formula & space group & theory & result \\
\hline
Fe3Al (triiron aluminide) & Immm & PBEsol & conventional cell volume 90.71 Å³; number of atoms in the cell 8 \\
CuAmSe2 & P3m1 & r²SCAN & conventional cell volume (4 atoms) 95.88 Å³; volume per atom 23.97 Å³ \\
La-Fe-Al compound LaFeAl & P4/nmm & r²SCAN+rVV10 & conventional cell volume 130.1 Å³; number of atoms in the cell 6; volume per atom 21.69 Å³ \\
AlBiO3 (aluminum bismuth oxide) & C2/m & r²SCAN & conventional cell volume 243.5 Å³; number of atoms in the cell 20; volume per atom 12.17 Å³ \\
Nb2AsTe2 & R-3m & r²SCAN+rVV10 & conventional cell volume (hexagonal axes, 30 atoms) 697.8 Å³; volume per atom 23.26 Å³ \\
Ni8ZnSi2 (nickel zinc silicide) & Immm & PBEsol & conventional cell volume (Z = 2) 240.2 Å³; volume per atom 10.92 Å³ \\
SiGeN2O & Cc & PBEsol & conventional cell volume 257.8 Å³; number of atoms in the cell 20; volume per atom 12.89 Å³ \\
Pb3GeO5 & P21 & PBEsol & conventional cell volume (18 atoms) 301.0 Å³; volume per atom 16.72 Å³ \\
K4HgAsP & R3m & AM05 & conventional cell volume (hexagonal axes) 769.2 Å³; number of formula units Z 3; volume per atom 36.63 Å³ \\
SnTiSe4 (tin titanium selenide) & P-42c & PBEsol & conventional cell volume (12 atoms) 338.2 Å³; volume per atom 28.19 Å³ \\
Ca2LaGeS4Cl3 & Cmc21 & r²SCAN & conventional cell volume (Z = 4) 1041 Å³ \\
U2PS & R-3m & r²SCAN & conventional cell volume (hexagonal axes, 12 atoms) 269.8 Å³ \\
KMn(CO3)F & P-6c2 & r²SCAN+U & conventional cell volume 191.8 Å³; number of atoms in the cell 14 \\
ScNaSnS4 (scandium sodium tin sulfide) & Imma & r²SCAN+D3(BJ)-ATM & conventional cell volume 647.6 Å³; number of formula units Z 4 \\
KYS2 (potassium yttrium sulfide) & P-3m1 & HSE06 & conventional cell volume 104.9 Å³; number of formula units Z 1 \\
γ′-AlNi3 & Pm-3m & PBE & conventional cell volume (Z = 1) 45.35 Å³; volume per atom 11.34 Å³ \\
K3GaSe3 & C2/m & r²SCAN+rVV10 & conventional cell volume (Z = 4) 883.1 Å³ \\
NaBeSbF6 & P21 & r²SCAN & conventional cell volume 263.3 Å³; number of atoms in the cell 18 \\
Fe2PdPtNi4B4 & Amm2 & PET-OMat-S (machine-learned potential) & conventional cell volume 234.2 Å³; number of formula units Z 2 \\
Fe13Al4Si9 (iron aluminum silicide) & P4/m & r²SCAN & conventional cell volume (26 atoms) 273.3 Å³ \\
Na2ThBr3Cl3 & P31m & PET-OMat-S+D3(BJ) (machine-learned potential) & conventional cell volume (9 atoms) 273.4 Å³ \\
Hf-Pd compound HfPd3 & Pm-3m & MACE-MPA-0 (machine-learned potential) & conventional cell volume (4 atoms) 64.41 Å³ \\
HfCrO2 (hafnium chromium oxide) & P321 & CHGNet 0.3.0 (machine-learned potential) & conventional cell volume (12 atoms) 147.1 Å³ \\
Ti-Nb-Ru-Al compound TiNbRu3Al & Amm2 & r²SCAN & conventional cell volume 174.3 Å³; number of atoms in the cell 12; volume per atom 14.53 Å³ \\
Mg2Cd3S2Se3 & R3m & PET-OMAD-S (machine-learned potential) & conventional cell volume (hexagonal axes) 777.1 Å³; number of formula units Z 3 \\
YIn3N4 (yttrium indium nitride) & Pmmm & PET-OMat-S (machine-learned potential) & conventional cell volume 108.0 Å³; number of atoms in the cell 8; volume per atom 13.50 Å³ \\
Hf3Rh2Cu & P4/mmm & HSE06 & conventional cell volume 103.0 Å³; number of atoms in the cell 6 \\
V-W compound V2W & P-3m1 & r²SCAN & conventional cell volume 42.41 Å³; number of atoms in the cell 3 \\
TlLaMg2O5 (thallium lanthanum magnesium oxide) & Cmcm & r²SCAN & conventional cell volume (36 atoms) 451.8 Å³ \\
Ag-In compound Ag5In & P-6m2 & PBEsol & conventional cell volume 106.0 Å³; number of atoms in the cell 6; volume per atom 17.67 Å³ \\
ordered CdSe0.6Te0.4 & Imm2 & PBEsol & conventional cell volume (20 atoms) 608.2 Å³; volume per atom 30.41 Å³ \\
KYTe2 (potassium yttrium telluride) & R-3m & r²SCAN+rVV10 & conventional cell volume (hexagonal axes, 12 atoms) 419.4 Å³ \\